Simulation summary

1. BaMg2Se3 [No. 71], at 600 K: r2SCAN+rVV10 frequency ω at which the normalized cumulative κL reaches 50% 52 1/cm, frequency ω at which the normalized cumulative κL reaches 90% 164 1/cm